Crystal	Space group	Method	Result
Rb2SnBr3Cl	Immm	r²SCAN+rVV10 shifted to the HSE06 gap	theoretical optical absorption onset relative to E<sub>g</sub> 0.00 eV; direct absorption coefficient at 589 nm 10 per μm; η<sub>max</sub> of an ideal 0.5 μm thick solar cell (direct transitions only) 30.9 %
tetragonal MgCd<sub>4</sub>O<sub>5</sub> (magnesium cadmium oxide)	I-4	r2SCAN	volume per atom 15.3 Å3/atom
triclinic La-Ru-Zn compound La<sub>3</sub>RuZn	P-1	r2SCAN	D(E<sub>F</sub>) 0.74 per eV per atom
Y2Cu4ZnSi3	P-4m2	r2SCAN	C11 219 GPa; C12 45.1 GPa; C13 93.5 GPa; C33 178 GPa; C44 75.7 GPa; C66 60.3 GPa
orthorhombic Pt<sub>3</sub>V<sub>2</sub>S<sub>8</sub> (platinum vanadium sulfide)	Pbam	r2SCAN	number of 5d electrons per platinum atom in filled states 8.4; DOS-weighted average of E − E<sub>VBM</sub> over occupied Pt 5d states -3.73 eV; number of 3d electrons per vanadium atom in filled states 3.8; DOS-weighted average of E − E<sub>VBM</sub> over occupied V 3d states -2.55 eV; number of 3p electrons per sulfur atom in filled states 4.4; DOS-weighted average of E − E<sub>VBM</sub> over occupied S 3p states -3.61 eV
rhombohedral Zr<sub>3</sub>MoN<sub>6</sub> (zirconium molybdenum nitride)	R3	r2SCAN	volume per atom 12.5 Å3/atom
NpHfS4	C2/m	r²SCAN+rVV10	valence-band hole effective mass at an angle of 10° to c 2.4 m0; hole effective mass along the b axis 6.0 m0; hole effective mass at 10 degrees from the direction perpendicular to the bc plane 12 m0
Sc5SbSe5	C2/m	r2SCAN	bulk modulus B 69 GPa